Calculated properties

* Fe3PdC [Pm-3m]: HISS unit cell volume (5 atoms) 60.51 Å³
* Ti2PtSi2 [P4/mbm]: MS-B86bl unit cell volume 147.4 Å³, number of atoms in the cell 10
* Rh3Cd2In [P4/mmm]: r2SCAN unit cell volume (6 atoms) 97.79 Å³
* YCoTe [F-43m]: r2SCAN unit cell volume (Z = 4) 246.1 Å³